TeBr2Cl2 [P2/c, No. 13], gap: G0W0, wavelength: 589, thickness: 500 | r²SCAN+rVV10 with independent particles and G0W0's gap, where absorption reaches 1 per μm (remark: by direct transitions alone, 0.03 eV above the indirect gap) | photon energy at which the absorption coefficient reaches 1 μm⁻¹ 3.89 eV
PtHg4 [Im-3m, No. 229] | DFT-r2SCAN | magnetic moment 0.00 Bohr magnetons per atom
fresnoite (Ba2TiSi2O8) | DFT-r2SCAN | ρ 4.41 g/cc | energy relative to competing phases -19 meV/atom | crystal binding energy relative to isolated atoms 6.43 eV/atom; vs measured: density = 4.45 g/cm³ (fresnoite, single crystal)
MoP [P-6m2, No. 187], biaxially strained by +4.5% in the (10-10) plane | DFT-PBE | mean density of states in a window of roughly ±0.2 eV centred on EF 0.441 states/eV per atom | Fermi velocity averaged over the Fermi surface 5.649 10⁵ m/s | polarization-averaged intraband plasma energy 5.144 eV | ρ × λ (directional average) 11.59 10⁻¹⁶ Ω m² | strain energy Es 75.03 meV/atom | mean in-plane normal stress in the tension-positive convention 17.45 GPa
LiCaSiPN4 [I-4, No. 82] | r²SCAN+rVV10 | atomic volume 10.7 Å^3/atom
AgTaS2 [P63/mmc, No. 194] | DFT-r2SCAN | ρ 7.75 g/cc | crystal binding energy relative to isolated atoms 5.08 eV/atom | density of states at the Fermi energy 0.137 per eV per atom
ScZr3Cd4 [I4/mmm, No. 139] | DFT-PBE | min. plasma freq. over all directions 2.05 eV | ωp (maximum over directions) 2.27 eV | √⟨v_F²⟩ 1.98 10⁵ m/s | bulk resistivity times mean free path, ρ0λ 22.8 10⁻¹⁶ Ω m² | ρλ along the best axis 22.0 10⁻¹⁶ Ω m² | (ρλ)_max (worst axis) 24.5 10⁻¹⁶ Ω m²
ordered Ga0.5Al0.5N [P3m1, No. 156] | PBE0@PBE | calculated band-gap energy 4.77 eV